{"formula": "cesium magnesium arsenide Cs2MgAs2", "sg": "Cmcm, no. 63", "xc": "HSEsol", "total magnetization per formula unit [Bohr magnetons]": 0.00}
{"formula": "Hf6Nb2VIn3", "sg": "Cmmm", "xc": "AM05", "remark": "another spin order may be lower", "total magnetization per formula unit [Bohr magnetons]": 0.99}
{"formula": "silver magnesium gallium telluride AgMgGaTe3", "sg": "Cc, no. 9", "xc": "r²SCAN+rVV10", "total magnetization per formula unit [Bohr magnetons]": 0.00}
{"formula": "lithium bismuth oxide LiBiO2", "sg": "Ibam, no. 72", "xc": "r2SCAN", "total magnetization per formula unit [Bohr magnetons]": 0.00}
{"formula": "lithium iron aluminum oxide Li2FeAlO4", "sg": "Pc, no. 7", "xc": "r²SCAN+U", "total magnetization per formula unit [Bohr magnetons]": 0.00}
{"formula": "Ni-Ir compound NiIr", "sg": "Pnma, no. 62", "xc": "r2SCAN", "total magnetization per formula unit [Bohr magnetons]": 0.5}
{"formula": "Co-Cu-Sn compound CoCu2Sn", "sg": "P4mm, no. 99", "xc": "PBE", "remark": "another spin order may be lower", "total magnetization per formula unit [Bohr magnetons]": 0.99}
{"formula": "Fe3Sb4O6F6", "sg": "R3m, no. 160", "xc": "r²SCAN+U", "total magnetization per formula unit [Bohr magnetons]": 0.00}